Simulation summary

- Pb9C36ClF17 in P1: r²SCAN+rVV10 unit cell volume 799.5 Å³, number of atoms in the cell 63
- monoclinic Te2Tl2Zn in C2/c: r²SCAN+rVV10 volume of the unit cell 643.8 Å³, number of formula units Z 4, volume per atom 32.19 Å³
- orthorhombic Nb2Ta5W in Imm2: MACE-MPA-0 (machine-learned potential) unit cell volume 287.7 Å³, number of atoms in the cell 16, volume per atom 17.98 Å³
- tetragonal BiScSe in I4/mmm: HSE06 unit cell volume 297.0 Å³, number of atoms in the cell 12
- rhombohedral AlGaIn2O6 in R3: MACE-MPA-0 (machine-learned potential) volume of the unit cell (hexagonal axes, 30 atoms) 335.5 Å³, volume per atom 11.18 Å³
- hexagonal Ga2Y in P6/mmm: r²SCAN+D4 volume of the conventional unit cell (Z = 1) 61.71 Å³
- KO3Cl phase II in R3m: r2SCAN volume of the conventional unit cell (hexagonal axes, Z = 3) 242.9 Å³
- Cu6Zn2Al in Immm: r2SCAN unit-cell volume (18 atoms) 218.9 Å³
- BaSrSi4 in P-3m1: PBE cell volume 147.1 Å³, number of formula units Z 1
- tetragonal F12Fe2KLi2Rb3 in P4/nmm: r2SCAN unit cell volume 540.4 Å³, number of atoms in the cell 40
- hexagonal CrN2 in P6_3/mmc: MS2 cell volume 46.93 Å³, number of atoms in the cell 6
- tetragonal BO4Sb in I-4: rSCAN unit-cell volume 157.3 Å³, number of atoms in the cell 12
- ferroelectric LiO3Ta in R3c: rev-vdW-DF2 volume of the conventional unit cell (hexagonal axes, Z = 6) 318.6 Å³
- rhombohedral SbScSe2Te in R3m: PBE+D3(BJ) unit-cell volume (hexagonal axes, Z = 3) 393.3 Å³
- triclinic BiCu2F8Sr in P-1: PBEsol cell volume (Z = 1) 171.8 Å³
- LiScInAl in Pmmm: r2SCAN unit cell volume (Z = 1) 77.81 Å³